Simulation summary

Bi$_3$RhCa$_3$ (space group P$\bar{6}$m2) by r2SCAN → total spin moment 0.00 μB per formula unit
Cr3AgN (space group P-4m2) by HSE03 → net magnetic moment 0.00 μB/formula unit
CoFe$_2$ (space group P$\bar{3}$m1) by r2SCAN → net moment 7.34 μB/formula unit
CrLaRbO$_4$ (space group Pbcm) by PBE+U → total magnetization per formula unit 0.00 Bohr magnetons
In$_8$Zn$_8$Sb$_8$HTe$_8$ (space group Cm) by r²SCAN+rVV10 → net magnetic moment 0.00 μB/formula unit
Au2ZrAl (space group Fm-3m) by r²SCAN+rVV10 → total magnetic moment 0.00 μB per formula unit
NbSeF$_2$ (space group Imma) by r²SCAN+rVV10 → total magnetic moment 0.00 μB per formula unit
Ba3TaBi2As3 (space group P63/mcm) by r2SCAN → magnetic moment 0.00 μB/formula unit
GaFeMnO$_4$ (space group Imma) by r2SCAN → total magnetic moment per formula unit 0.00 μB
OsTl$_2$KO$_6$ (space group C2/m) by rev-vdW-DF2 → total magnetization per formula unit 0.00 Bohr magnetons
8-MnP$_4$ (space group C2/c) by r2SCAN → total spin moment 0.00 μB per formula unit
Bi$_2$S$_2$AtI (space group Pmm2) by r²SCAN+rVV10 → net magnetic moment 0.00 μB per formula unit
LaIrSi (space group P4/nmm) by r2SCAN → total magnetic moment 0.00 μB per formula unit
LaIr3 (space group R-3m) by r2SCAN → magnetic moment per formula unit 0.00 μB
RuLuSr$_2$O$_6$ (space group P2$_1$/c) by HSE06 → magnetic moment 0.00 μB per formula unit
ScGdP$_2$ (space group R$\bar{3}$m) by HSE06 (remark: another spin order may be lower) → magnetic moment per formula unit 6.99 μB
MnNi (space group P4/mmm) by MVS → total spin moment 0.00 μB per formula unit
Cr$_2$Sr$_3$O$_8$ (space group R$\bar{3}$m) by r2SCAN → total spin moment per formula unit 2.00 μB
Mn2FePd3 (space group Pmmm) by PBE (remark: not the ground state) → net magnetic moment 11.68 μB per formula unit
MoO$_2$ (space group Pa$\bar{3}$) by LAK (remark: another spin order may be lower) → magnetic moment 2.00 μB/formula unit
Gd$_2$GeAt$_2$ (space group R$\bar{3}$m) by r²SCAN+rVV10 → total magnetization per formula unit 0.00 Bohr magnetons
Sb$_6$O$_{13}$ (space group Imm2) by r2SCAN → magnetic moment 0.00 μB per formula unit
Ir$_2$Y$_2$Ge (space group C2/c) by r2SCAN → net magnetic moment 0.00 μB/formula unit
In$_2$FeSi (space group P6$_3$/mmc) by HSE06 (remark: doubtful: it relaxed to a cell whose proportions differ from the given one's by over 8%; another spin order may be lower) → total spin moment per formula unit 2.81 μB